Computed values

crystal; symmetry; case; theory; theoretical band gap with spin-orbit coupling [eV]
Pa2AsN2; P-3m1; -; r2SCAN; 0.00
Pb0.057Zn0.943Te; F-43m; configurationally random alloy; HSE06; 1.80
Nb2PdTe5; C2/m; -; HSE06; 0.00
Mg3In6Sn2; P1; -; r2SCAN; 0.00